{"compound": "trigonal TlPt2Se3", "space_group": "P-3m1, No. 164", "method": "r2SCAN+rVV10", "total magnetic moment per formula unit [μB]": 0.00}
{"compound": "tetragonal NbSiAs", "space_group": "P4/nmm, No. 129", "method": "r²SCAN", "total spin moment per formula unit [μB]": 0.00}
{"compound": "monoclinic Cu8Mo3SO19F", "space_group": "Pm, No. 6", "method": "HSE", "total spin moment [μB/formula unit]": 7.00}
{"compound": "tetragonal KMnAs", "space_group": "P4/nmm, No. 129", "method": "r2SCAN+D3(BJ)", "remark": "not the ground state", "M_tot [μB per formula unit]": 2.57}
{"compound": "tetragonal Ru2Co8In5Ga", "space_group": "I4/mmm, No. 139", "method": "WC", "remark": "another spin order may be lower", "net magnetic moment [μB per formula unit]": 9.72}
{"compound": "rhombohedral LiTh2Ru3", "space_group": "R-3m, No. 166", "method": "r²SCAN", "total spin moment [μB per formula unit]": 0.00}
{"compound": "Y2FeC", "space_group": "Immm", "method": "DFT-LDA", "remark": "other calculations of this phase find no net moment", "total spin moment [μB per formula unit]": 0.52}
{"compound": "tetragonal RbCuMn2Cl7", "space_group": "I-4m2, No. 119", "method": "r2SCAN+U", "total magnetic moment per formula unit [μB]": 9.00}